Calculated properties

[r²SCAN+U] trigonal CoLiK2F6 (space group P-3m1): conventional cell volume (10 atoms) = 132.6 Å³, volume per atom = 13.26 Å³
[MACE-MPA-0 (machine-learned potential)] cubic Al2Co (space group Fm-3m): conventional cell volume = 177.8 Å³, number of formula units Z = 4
[PBEsol] rhombohedral Cu2CdMgO4 (space group R3m): conventional cell volume (hexagonal axes) = 297.8 Å³, number of atoms in the cell = 24
[MS1] tetragonal Sn4Fe (space group P4/mcc): conventional cell volume = 221.0 Å³, number of formula units Z = 2, volume per atom = 22.10 Å³
[PET-OMat-S (machine-learned potential)] rhombohedral WSnLi2Se6 (space group R3): conventional cell volume (hexagonal axes, Z = 3) = 771.3 Å³
[r²SCAN+rVV10] cubic LuNaRb2Cl6 (space group Fm-3m): conventional cell volume (Z = 4) = 1138 Å³
[rev-vdW-DF2] BaMg2Sb2 (space group P-3m1): conventional cell volume = 166.3 Å³, number of atoms in the cell = 5
[PBE] rock-salt thallium(I) bromide (space group Fm-3m): conventional cell volume (Z = 4) = 309.9 Å³
[PET-OMat-S (machine-learned potential)] tetragonal Ni3CoY2Si4 (space group P-4m2): conventional cell volume (10 atoms) = 147.6 Å³
[SevenNet-0 (machine-learned potential)] rhombohedral AgPd2IrO6 (space group R3): conventional cell volume (hexagonal axes) = 362.4 Å³, number of formula units Z = 3
[PBEsol] Ni2AgSn4 (space group C2/m): conventional cell volume = 272.5 Å³, number of atoms in the cell = 14
[B3LYP] tetragonal Hg2BeCdTe4 (space group I-42m): conventional cell volume = 533.8 Å³, number of atoms in the cell = 16